Calculated properties

Compound  Space group  System  Theory  Core-level binding energy shift [eV]  Initial-state core-level shift [eV]  Final-state contribution to the core-level shift [eV]
vanadium tetrafluoride  #14  F(1s) photoemission peak, reference: LiF, in space group 225  r²SCAN  1.79  3.51  -1.72